First-principles data

Y2Ni4Ga3Ge in P-4m2
functional: r²SCAN
4d orbital population per Y atom (occupied states): 2.1
centroid of the occupied Y 4d PDOS (EF = 0): -2.62 eV
3d orbital population per Ni atom (occupied states): 8.9
centroid of the occupied Ni 3d PDOS (EF = 0): -2.03 eV
4s orbital population per Ga atom (occupied states): 1.2
centroid of the occupied Ga 4s PDOS (EF = 0): -6.87 eV

Ca8P5Se in I-4, No. 82
functional: r²SCAN
3p orbital population per P atom (occupied states): 4.9
centroid of the occupied P 3p PDOS (EF = 0): -1.08 eV
4p orbital population per Se atom (occupied states): 5.4
centroid of the occupied Se 4p PDOS (EF = 0): -2.73 eV

LaZnGa2Al in I-4m2
functional: r²SCAN
5d orbital population per La atom (occupied states): 2.3
centroid of the occupied La 5d PDOS (EF = 0): -2.71 eV
4f orbital population per La atom (occupied states): 0.2
centroid of the occupied La 4f PDOS (EF = 0): -1.72 eV
3d orbital population per Zn atom (occupied states): 9.9
centroid of the occupied Zn 3d PDOS (EF = 0): -7.92 eV

Sn2CeI8 in C2/m, No. 12
functional: r2SCAN+rVV10
5p orbital population per I atom (occupied states): 5.2
occupied I 5p band centre relative to the VBM: -1.59 eV

monoclinic Na3YCl6 in P21/c
functional: r2SCAN+rVV10
4d orbital population per Y atom (occupied states): 1.6
3p orbital population per Cl atom (occupied states): 5.6
occupied Cl 3p band centre relative to the VBM: -1.06 eV

TaAgO2F2 in P2_1/m, No. 11
functional: r²SCAN
2p orbital population per F atom (occupied states): 5.6
occupied F 2p band centre relative to the VBM: -4.46 eV

Fe3Cr3Ta6C2 in Imm2, No. 44
functional: r²SCAN
5d orbital population per Ta atom (occupied states): 3.9
centroid of the occupied Ta 5d PDOS (EF = 0): -2.79 eV
3d orbital population per Cr atom (occupied states): 5.2
centroid of the occupied Cr 3d PDOS (EF = 0): -1.93 eV
3d orbital population per Fe atom (occupied states): 6.7
centroid of the occupied Fe 3d PDOS (EF = 0): -2.67 eV

Cu2ThP2 in P-3m1, No. 164
functional: r²SCAN
6d orbital population per Th atom (occupied states): 2.7
5f orbital population per Th atom (occupied states): 0.6
occupied Th 5f band centre relative to the VBM: -2.02 eV
3d orbital population per Cu atom (occupied states): 9.7
occupied Cu 3d band centre relative to the VBM: -3.16 eV
3p orbital population per P atom (occupied states): 4.0

SrAsSe3 in P2_1/c, No. 14
functional: r2SCAN+rVV10
4s orbital population per As atom (occupied states): 1.5
occupied As 4s band centre relative to the VBM: -11.99 eV
4p orbital population per As atom (occupied states): 3.0
4p orbital population per Se atom (occupied states): 4.7
occupied Se 4p band centre relative to the VBM: -1.76 eV

Ni3Cu4Ge2 in P-62m
functional: r²SCAN
4p orbital population per Ge atom (occupied states): 3.2
centroid of the occupied Ge 4p PDOS (EF = 0): -4.96 eV

CdK6O4 in P6_3mc, No. 186
functional: r²SCAN
3p orbital population per K atom (occupied states): 6.0
occupied K 3p band centre relative to the VBM: -13.15 eV
4d orbital population per Cd atom (occupied states): 10
occupied Cd 4d band centre relative to the VBM: -6.51 eV
2p orbital population per O atom (occupied states): 5.4
occupied O 2p band centre relative to the VBM: -0.52 eV

InRu2La4 in P1, No. 1
functional: r²SCAN
5s orbital population per In atom (occupied states): 1.2
centroid of the occupied In 5s PDOS (EF = 0): -5.58 eV
5p orbital population per In atom (occupied states): 2.2
centroid of the occupied In 5p PDOS (EF = 0): -1.53 eV